DFT results

Compound  Symmetry  System  Functional  Result
BaPbF6  R-3, rhombohedral  conduction-band electrons  HSE06 with spin–orbit coupling  highest power factor over relaxation time (300 K) 3.5 ×10¹⁰ W/(m K² s); highest power factor over relaxation time (600 K) 9.3 ×10¹⁰ W/(m K² s); highest power factor over relaxation time (900 K) 15 ×10¹⁰ W/(m K² s)
KNdTe4  P4/nbm, tetragonal  -  r2SCAN+rVV10  mean on site force constant (K) 27 N/m; mean on site force constant (Nd) 105 N/m; mean on site force constant (Te) 82 N/m